DFT results

formula	space group	system	functional	result
trigonal WTiSiC₃	P3m1	(112̄0) surface plane, 6.3-Å-thick slab	PBEsol+DMFT	Sommerfeld coefficient γ 6.492 mJ/(mol K²)
tetragonal Sc₄SiSe₃	I4/mmm	element: Si	r2SCAN, harmonic	first phonon band gap edge ratio from r2SCAN (upper/lower, 1 when there is no gap) 1.22; phonon zero-point energy computed with the r2SCAN functional 35.0 meV atom⁻¹; r2SCAN vibrational entropy at 298 K 242.4 J/(mol K); mean vibration frequency of silicon atoms with the r²SCAN meta-GGA 299 cm-1; silicon mean force constant ⟨F⟩ calculated with r2SCAN 158 N/m; RMS displacement of Si along one axis at 0 K (r2SCAN) 0.0484 Å
tetragonal Zr₂W₃TiC₆	P4mm	-	PBEsol+DMFT	Sommerfeld coefficient γ 10.34 mJ/(mol K²)
trigonal Zn₂Fe(PO₄)₂	P3̄	-	a learned potential, harmonic, at constant volume, without any electrons' part, on a structure that the potential relaxed and DFT didn't	harmonic vibrational heat capacity at T = 298 K using a machine-learning force field (MLFF) 217 J/(mol K)
orthorhombic GaAlSb₂	Pmm2	-	PBEsol	lowest optical-branch frequency at the BZ center (negative for an imaginary mode) 44.74 cm-1; average linear thermal expansion coefficient at 300 K 4.716 ppm/°C; macroscopic Grüneisen parameter at 300 K 0.561; C_p at 300 K 93.32 J/(mol K); entropy at 298.15 K 145.44 J/(mol K)
rhombohedral Zr₂Zn₇	R3̄m	-	r2SCAN	hull distance 35 meV atom⁻¹; atomization energy per atom 2.67 eV atom⁻¹; D(E_F) 0.49 per eV per atom; Sommerfeld constant without mass enhancement 10.26 mJ/(mol K²); mass density 7.51 g/cm³
orthorhombic RhSb	Pnma	-	r2SCAN	isochoric heat capacity C_V at T = 50 K 16.8 J/(mol K); isochoric heat capacity C_V at T = 100 K 35.4 J/(mol K); isochoric heat capacity C_V at T = 200 K 45.4 J/(mol K); isochoric heat capacity C_V at T = 298 K 47.8 J/(mol K); isochoric heat capacity C_V at T = 600 K 49.4 J/(mol K); isochoric heat capacity C_V at T = 1000 K 49.6 J/(mol K)
cubic TaFe₄Co	F4̄3m	-	r2SCAN	hull distance 159 meV atom⁻¹; atomization energy per atom 5.19 eV atom⁻¹; D(E_F) 1.13 per eV per atom; Sommerfeld constant without mass enhancement 15.96 mJ/(mol K²); mass density 10.25 g/cm³; heat of formation with spin-orbit effects included 0.033 eV atom⁻¹
trigonal Ca₂Au₆Ga	P3̄m1	-	r2SCAN	hull distance 23 meV atom⁻¹; atomization energy per atom 3.65 eV atom⁻¹; D(E_F) 0.40 per eV per atom; Sommerfeld constant without mass enhancement 8.55 mJ/(mol K²); mass density 12.09 g/cm³; heat of formation with spin-orbit effects included -0.594 eV atom⁻¹
LaHfNbO6	P-31c	-	r2SCAN	lattice vibrational entropy at 50 K 19.8 J/(mol K); lattice vibrational entropy at 100 K 57.6 J/(mol K); lattice vibrational entropy at 200 K 132.3 J/(mol K); lattice vibrational entropy at 298 K 195.3 J/(mol K); lattice vibrational entropy at 600 K 332.1 J/(mol K); lattice vibrational entropy at 1000 K 441.9 J/(mol K)
orthorhombic Zr₃PtO	Cmcm	-	r2SCAN	hull distance 0.0 meV atom⁻¹; atomization energy per atom 6.80 eV atom⁻¹; D(E_F) 0.52 per eV per atom; Sommerfeld constant without mass enhancement 6.15 mJ/(mol K²); mass density 9.44 g/cm³; heat of formation with spin-orbit effects included -1.685 eV atom⁻¹
Nb3Te2	I4/mmm	-	r2SCAN+rVV10, harmonic, at constant volume	molar heat capacity at constant volume at 298 K (harmonic, r²SCAN) 119.0 J/(mol K)